## Ba7O2(O2)5 (space group I4mm)
r²SCAN results
formation energy: -2.21 eV/atom

## LaOsC (space group P42/mmc)
GGA-PBE results
formation energy: -0.03 eV/atom

## copper tantalum sulfide (space group I-42m)
r²SCAN results
formation energy: -0.68 eV/atom

## Mg2Si (space group Fm-3m)
r²SCAN results
formation energy: -0.20 eV/atom
observed: formation enthalpy -63.59 kJ/mol (cubic)

## CsAgBr2 (cesium silver bromide) (space group P4/nmm)
r2SCAN+rVV10 results
formation energy: -1.25 eV/atom

## Hf2TiNbTe2 (hafnium titanium niobium telluride) (space group P4mm)
r2SCAN+rVV10 results
formation energy: -0.54 eV/atom

## BaHfF6 (space group Fm-3m)
r²SCAN results
formation energy: -4.12 eV/atom

## BiMg2AlSe5 (space group P3m1)
r²SCAN results
formation energy: -1.04 eV/atom

## intermetallic AgCuIn2 (space group P3m1)
r²SCAN results
formation energy: 0.15 eV/atom

## intermetallic UIrGa5 (space group P4/mmm)
GGA-PBEsol results
formation energy: -0.43 eV/atom

## Hf2CN (space group P-3m1)
SevenNet-0 (machine-learned potential) results
formation energy: -1.35 eV/atom

## AuSbSe (space group Pca21)
r2SCAN+D4 results
formation energy: -0.14 eV/atom